DFT results

At the r²SCAN level, ZnGaON [#160] shows an energy above competing phases of 8 meV/atom.
According to r2SCAN+rVV10, TiSi6(BH4)4F24 [C2] has an energy above competing phases of 29 meV/atom.
According to r2SCAN+rVV10, NaYSnTe3 [#44] has an energy above competing phases of 35 meV/atom.
At the r²SCAN level, Sr2HfZn [Pmma] shows an energy above competing phases of 2 meV/atom and a states at Fermi level of 0.62 per eV per atom.